Computed values

Calculations on Hg2RbI (space group Cmcm) with r2SCAN+rVV10 yield a closest Hg–Hg contact distance of 3.28 Å and a closest Rb–I contact distance of 3.57 Å.
Calculations on Ag3NiTi8 (space group P4/mmm) with r²SCAN yield a modulus of rigidity of 53.9 GPa, an E of 142 GPa, a Poisson's ratio (μ) of 0.31, a ρ of 6.44 g/cm3, a bulk modulus of 127 GPa and a universal anisotropy of 1.5.
Calculations on melt-quenched amorphous silicon aluminum oxynitride (Si0.62Al0.38O0.849N0.641) with r2SCAN+rVV10 (remark: a learned potential made the glass) yield a mass density of 2.924 g/cm3, an E of 171.550 GPa, an average coordination number of the cations of 4.120, a bond length (mean) of 1.744 Å and a formation energy relative to the pure elements of -2.172 eV atom⁻¹.
Calculations on Sn2CaTe3 (space group P-3m1) (-2% equibiaxial strain in (0001)) with BEEF-vdW yield an atomic volume of 33.6 Å³/atom.
Calculations on Nb substituting for Hf in HfIrCu4 (space group F-43m) (1 in 4) with HSE (remark: doubtful: it includes the strain energy of another functional's geometry) yield a ΔE_sub of 0.68 eV.
Calculations on O vacancy in Sr2Al6O11 (space group Pnnm) (site 8h at 0.15 0.95 0.16) with HSE (remark: further charges may be stable) yield an ε(+2/+1) − E_v of 3.24 eV, an E_c − ε(+2/+1) of 2.70 eV, an ε(+1/0) − E_v of 3.59 eV and a donor ionization energy (+1/0) of 2.35 eV.
With r2SCAN+rVV10, we obtain for U2MgK2Te6 (space group C2/m) an electronic DOS at the Fermi energy of 0.15 per eV per atom.
With HSE, we obtain for InMnBr2Cl (space group P2_1/m) a magnitude of the largest Mn magnetic moment within atomic spheres of 4.45 μ_B.
With r²SCAN, we obtain for Rb3TbDy2O6 (space group C2/m) an effective mass of holes in the a direction of 1.9 mₑ, an effective hole mass parallel to b of 2.0 mₑ and an out-of-plane hole effective mass (⊥ ab) of 3.6 mₑ.
With HSE, we obtain for CaFeSiO4·H2O (space group Cc) a calculated band gap E_g of 3.35 eV.
With r2SCAN+rVV10 with HSE06 band edges, we obtain for a Se vacancy in NbSeCl3 (space group P2/c) (at the allowed chemical potentials that minimize its formation energy) a ΔE_f(q = 0) with the Fermi energy at the VBM of 0.62 eV.
Calculations on a Zr dopant on an Y site in YMg2 (space group I4_1/amd) (1 in every 8 substituted) with HSE yield a ΔE_sub of 0.69 eV.
Calculations on chalcopyrite AgGaS2 (space group I-42d) with optB88-vdW yield a longitudinal sound velocity of 4.37 km/s, a transverse elastic wave velocity of 1.99 km/s and a Debye temp. of 236 K. In the lab, it shows a Debye temperature of 255 K (T -> 0 K).
With r²SCAN, we obtain for IrLuRa2O6 (space group Fm-3m) a DOS at the Fermi level (SOC included) of 0.29 per eV per atom.
Calculations on Ti6CN2 (space group P4_2/mnm) with isotropic Eliashberg theory in r2SCAN yield a T_c (isotropic Migdal–Eliashberg) of 0.0 K.
Calculations on CoAcRbO4 (space group P2_1/m) with r2SCAN+U yield an effective mass of holes in the a direction of 29 mₑ and an effective hole mass parallel to b of 49 mₑ.